Simulation summary

| crystal | space group | functional | result |
|---|---|---|---|
| Sr₂SiSe₄ | Pnma | r2SCAN+rVV10 | hole mass (along b) 1.1 m_e; hole mass (along c) 1.1 m_e; hole mass (along a) 5.6 m_e |
| C₆H₆BNO₄ | P2₁/c | r2SCAN+rVV10 | hole mass (along a) 1.6 m_e; hole mass (along b) 7.3 m_e |
| RbNa2BS3 | Pmmn | r2SCAN+rVV10 | hole mass (along a) 0.78 m_e; hole mass (along c) 0.93 m_e; hole mass (along b) 7.2 m_e |
| sodium scandium rhodium oxide Na₃ScRh₂O₆ | C2/m | r2SCAN | hole mass (at 2° from the normal to the bc plane) 6.6 m_e; hole mass (at 2° from c) 8.2 m_e; hole mass (along b) 11 m_e |
| lithium silver nickel chloride Li₂AgNiCl₆ | P1 | r2SCAN+U | hole mass (at 5° from c) 2.4 m_e; hole mass (at 5° from a) 6.8 m_e; hole mass (normal to the ac plane) 25 m_e |
| NbBr₃F₆ | P1̄ | r2SCAN+rVV10 | hole mass (at 5° from a) 2.5 m_e; hole mass (at 20° from [011]) 12 m_e; hole mass (at 3° from [01−1]) 31 m_e |
| CsRbSeF₆ | P3m1 | r2SCAN | hole mass (in the ab plane) 4.6 m_e |
| CsAgNpS3 | Cmcm | r2SCAN+rVV10 | hole mass (along a) 1.7 m_e; hole mass (along c) 2.4 m_e; hole mass (along b) 28 m_e |